{"formula": "CsMoO(P2O7)", "sg": "P21/c", "xc": "r2SCAN+U", "energy above the convex hull [meV per atom]": 0.0, "mass per unit volume [g/cm³]": 3.76}